First-principles data

GaAgCuMg3Y3 [P-6] was studied in r2SCAN, where its nearest neighbours (Mg–Cu) equals 2.78 Å, its nearest neighbours (Mg–Ga) equals 2.86 Å, its nearest neighbours (Mg–Ag) equals 2.87 Å and its nearest neighbours (Y–Cu) equals 3.02 Å. Within r2SCAN + SOC, Sn4CuFe [I4/mcm] is found to have an orbital moments (spins along c, Fe) of 0.081 μB and an orbital moments (spins along a, Fe) of 0.080 μB.